DFT results

orthorhombic NpTb₂N₄ [Pbam]
functional: DFT-r2SCAN
net moment without 4f moments: 0.00 μB per formula unit

tetragonal Ga₃Pr₅ [P4/ncc]
functional: DFT-r2SCAN
net moment without 4f moments: 0.66 μB per formula unit
magnetisation without 4f moments: 0.033 T
spin polarisation at Fermi level percent without 4f moments: -5

orthorhombic Mn₂Tb [Cmcm]
functional: DFT-r2SCAN
net moment without 4f moments: 0.02 μB per formula unit
magnetisation without 4f moments: 0.004 T
spin polarisation at Fermi level percent without 4f moments: 11

Nd2MgIrO6 [P21/c]
functional: DFT-r2SCAN
net moment without 4f moments: 0.00 μB per formula unit

cubic Ga₆FeTb₄Ge₆ [Im3̄m]
functional: DFT-r2SCAN
net moment without 4f moments: 0.00 μB per formula unit

BaNdMn2O5 [P4/mmm]
functional: r2SCAN+U
net moment without 4f moments: 0.00 μB per formula unit

hexagonal Ga₃CoNd₈ [P6₃mc]
functional: DFT-r2SCAN
net moment without 4f moments: 0.05 μB per formula unit
magnetisation without 4f moments: 0.002 T
spin polarisation at Fermi level percent without 4f moments: 43